Simulation summary

KGaGe (space group P6_3/mmc) by BEEF-vdW -> unit cell volume 181.4 Å³, number of atoms in the cell 6
Ta4Au (space group Fmmm) by r2SCAN meta-GGA -> volume of the unit cell (Z = 4) 356.4 Å³, volume per atom 17.82 Å³